Simulation summary

CoFeN2 (R3m); HSE06 hybrid DFT; computed least direct gap: 0.91 eV
EuAlTeO6 (P312); r2SCAN meta-GGA; sizes of spin moments (with spin-orbit coupling, Eu): 5.94 μB; net spin moment (with spin-orbit coupling): 5.98 μB per formula unit
La₂C₂Se (C2/c); r2SCAN meta-GGA; field gradient Vzz (La): -11.4 ×10²¹ V/m²; field gradient's asymmetry (La): 0.46; quadrupole coupling size (La): 56.5 MHz; highest NQR line (La): 11.9 MHz; field gradient Vzz (C): -5.36 ×10²¹ V/m²; field gradient's asymmetry (C): 0.13
cubic TiN(100) on rhombohedral B₆P(10-11); r2SCAN+rVV10 with HSE06 band edges (remark: this method failed a lab check: a barrier's change between two metals on one substrate); electron barrier: 1.94 eV; hole barrier: 1.26 eV
GaSb (R-3m), Sb-121 Moessbauer spectrometry; r2SCAN+rVV10; isomer shift against InSb (Sb): 0.24 mm/s; quadrupole coupling (Sb): -10.11 mm/s; field gradient Vzz (Sb): 23.1 ×10²¹ V/m²; field gradient's asymmetry (Sb): 0.00
antifluorite Rh₂P; r2SCAN meta-GGA; logarithmic mean energy of the phonons that couple in r2SCAN: 20.0 meV; product of λ and the phonons' mean square energy in r2SCAN: 129 meV²
Ge8H24N6NiO4 (P-1); mBEEF; computed band gap: 1.97 eV
K2SrCdF6 (P21/c); r2SCAN meta-GGA; hole mass (along b): 2.9 m_e; hole mass (along a): 3.1 m_e; hole mass (normal to the ab plane): 4.3 m_e